* BeZn3S4 in I-42m, Er on the Zn site (Er_Zn), on the 2a site, fractional coordinates 0, 0, 0: r²SCAN with HSE06 band edges emission linewidth at 300 K for hole capture by the 0 charge state 0.30 eV
* SnMgAsP in I212121, O on the P site (O_P): r²SCAN+rVV10 with HSE06 band edges emission linewidth at 300 K for hole capture by the -1 charge state 0.35 eV
* hafnium zirconate in Cmmm, Cu on the Hf site (Cu_Hf): HSE06 emission linewidth at 300 K for hole capture by the -3 charge state 0.69 eV
* orthorhombic lead zirconium oxide, Bi on the Pb site (Bi_Pb), site multiplicity 4, Wyckoff letter h, frac. coords 0.19 0.12 0.5: r²SCAN with HSE06 band edges emission linewidth at 300 K for hole capture by the -3 charge state 0.53 eV
* MgBa2As2 in Cmc21, C on the As site (C_As), on the 4a site, fractional coordinates 0, 0.17, 0.71: r²SCAN+rVV10 with HSE06 band edges emission linewidth at 300 K for hole capture by the -1 charge state 0.35 eV
* fergusonite lutetium orthoniobate in C2/c, Lu self-interstitial (Lu_i): r²SCAN with HSE06 band edges emission linewidth at 300 K for hole capture by the +2 charge state 0.47 eV
* 4H-SiC in P63mc, interstitial As: r²SCAN with HSE06 band edges (remark: further charges may be stable) emission FWHM at 300 K for electron capture in charge state +2 0.52 eV
* dicalcium stannate in Pbam, Ni on the Sn site (Ni_Sn): r²SCAN with HSE06 band edges (remark: further charges may be stable) emission linewidth at 300 K for hole capture by the -1 charge state 0.59 eV